Computed values

- dilithium 4,4'-biphenyldicarboxylate (Li2BPDC), mobile electrons: HSE06+SOC S (900 K, doping 1e+18 cm⁻³) -756 μV/K, S (900 K, doping 1e+19 cm⁻³) -558 μV/K, S (900 K, doping 1e+20 cm⁻³) -358 μV/K, S (900 K, doping 1e+21 cm⁻³) -153 μV/K